Computed values

We ran r2SCAN meta-GGA on Sr2Rh3IrSn4 in P-4m2 and found that its bulk modulus K is 103 GPa. We ran PET-MAD-S 1.6 (machine-learned potential) on LaTiP2 in R-3m, rhombohedral and found that its bulk modulus K is 90 GPa. We ran r2SCAN meta-GGA on Au5Ge2Sb2 in C2/m, monoclinic and found that its plasma frequency is 4.56 eV, its rms Fermi velocity ⟨v_F²⟩^(1/2) is 6.73 ×10⁵ m/s, its resistivity–mean free path product (ρλ) is 17.0 ×10⁻¹⁶ Ω m², its minimum plasma frequency is 3.39 eV, its max. plasma freq. is 5.32 eV and its best-axis ρλ is 13.0 ×10⁻¹⁶ Ω m². When Sr2LaZn2 in P4/mbm, tetragonal is calculated with r2SCAN meta-GGA, the bandwidth of hyperbolic dispersion is 0.00 eV and the mean interband ε″ (800–2500 nm) is 31.